crystal & symmetry & theory & remark & formation energy from the elements [eV/atom] & experimental value \\
\hline
orthorhombic MnRbCs$_2$O$_4$ & Imm2, no. 44 & r2SCAN+U & - & -1.8 & - \\
rhombohedral SnSrK$_2$Cl$_6$ & R3, no. 146 & r2SCAN+rVV10 & - & -2.1 & - \\
rhombohedral Y$_8$P$_3$NSe$_3$ & R$\bar{3}$m, no. 166 & DFT-r2SCAN & - & -1.8 & - \\
tetragonal Zn$_2$PI & I$\bar{4}$2d, no. 122 & r2SCAN+rVV10 & - & -0.4 & - \\
Sr4Fe3IrSi4 & Pm & r2SCAN+rVV10 & - & -0.4 & - \\
rhombohedral HgTi$_6$B$_8$C & R3m, no. 160 & DFT-r2SCAN & - & -1.0 & - \\
Rb2Li2SnO4 & C2/m & PBEsol+D3(BJ) & doubtful: it includes the strain energy of another functional's geometry & -1.8 & - \\
monoclinic Ga$_3$RuSc$_3$ & C2/m, no. 12 & DFT-r2SCAN & - & -0.6 & - \\
triclinic CoLa$_4$Si & P$\bar{1}$, no. 2 & DFT-r2SCAN & - & -0.3 & - \\
orthorhombic Ga$_2$ZnSrS$_5$ & Pna2$_1$, no. 33 & DFT-r2SCAN & - & -1.2 & - \\
orthorhombic Ta$_2$HgS$_4$ & Pmm2, no. 25 & r2SCAN+rVV10 & - & -1.0 & - \\
orthorhombic InGaNAs & Pmn2$_1$, no. 31 & DFT-PBEsol & - & -0.1 & - \\
MnBr2Cl & Ama2 & DFT-HSE06 & doubtful: it includes the strain energy of another functional's geometry & -0.9 & - \\
orthorhombic Ti$_2$ZrHfN$_4$ & Cmmm, no. 65 & DFT-HSE06 & doubtful: it includes the strain energy of another functional's geometry & -1.8 & - \\
trigonal SnZn$_8$Mg$_3$ & P3m1, no. 156 & DFT-r2SCAN & - & -0.1 & - \\
SrPd2SnAs & P4/nmm & DFT-r2SCAN & - & -0.8 & - \\
TaIr3 & R-3m & DFT-PBEsol & - & -0.7 & - \\
monoclinic V$_2$PuHgO$_8$ & C2/m, no. 12 & DFT-r2SCAN & - & -2.4 & - \\
monoclinic BiAg$_2$YS$_4$ & P2/m, no. 10 & DFT-r2SCAN & - & -0.9 & - \\
tetragonal AgLaOSe & P4/nmm, no. 129 & DFT-r2SCAN & - & -2.2 & - \\
CeZrMoO6 & P42nm & r2SCAN+U & - & -3.1 & - \\
TiNb2Ge2 & P4/mbm & DFT-r2SCAN & - & -0.6 & - \\
Li2MoO3(TeO3) & P21/c & rVV10 & - & -2.0 & - \\
monoclinic IrNiHf$_2$ & P2$_1$/m, no. 11 & DFT-r2SCAN & - & -0.8 & - \\
tetragonal La$_5$NSe$_4$ & I4/mmm, no. 139 & r2SCAN+rVV10 & - & -2.1 & - \\
D022 Al$_3$Ta & - & revPBE & - & -0.3 & formation enthalpy -95.3 kJ/mol, or -0.247 eV/atom (298 K, Knudsen effusion mass spectrometry) \\
tetragonal MnRb$_2$SiTe$_4$ & I$\bar{4}$2m, no. 121 & r2SCAN+rVV10 & - & -0.8 & - \\
orthorhombic AlCu$_3$ & Pnma, no. 62 & DFT-r2SCAN & - & -0.2 & AlCu3 (phase not stated): formation enthalpy -16.8 kcal/mol (298 K) \\
monoclinic In$_2$Ag$_2$TeSe$_3$ & C2, no. 5 & DFT-HSE06 & - & -0.5 & - \\
tetragonal CaSrB$_4$C$_4$ & P4/nbm, no. 125 & PET-OMAD-S (machine-learned potential) & - & -0.3 & - \\
tetragonal Ga$_6$AgSr & P4/mmm, no. 123 & DFT-r2SCAN & - & -0.3 & - \\
Pd3Cu22Ag2Au9 & C2/m & DFT-r2SCAN & - & 0.0 & - \\